Au1 Cu1 La2 Pt2 Zn4 (P-4m2) (+2.25% [110] uniaxial strain, lateral dimensions fixed) was studied in DFT (PBEsol), where its electronic density of states near the Fermi level (within about 0.2 eV) equals 0.548 states/eV per atom, its ΔE vs. the undeformed cell equals 3.064 meV atom⁻¹ and its uniaxial stress (+ tensile, − compressive) equals 2.302 GPa.
Within r²SCAN+rVV10, Cs1 Po2 Tl1 (I4/mcm) is found to have an energy above the convex hull of 48 meV atom⁻¹, a cohesive energy of the solid of 2.57 eV atom⁻¹, a crystallographic density D_x of 7.55 g cm⁻³ and a formation energy with SOC of -0.546 eV atom⁻¹.